Calculations on monoclinic LiYMgMoO$_6$ (P2$_1$, monoclinic) with r²SCAN, of the electrons alone, at long wavelengths yield a refractive index (RI) of 2.070 and a Δn of 0.078.